Computed values

formula; symmetry; functional; resistivity × MFP, worst axis [×10⁻¹⁶ Ω m²]
Mg2Pd8Bi; C2/m; r²SCAN; 24.1
intermetallic Sr8PdAg2; C2/m; r²SCAN; 46.6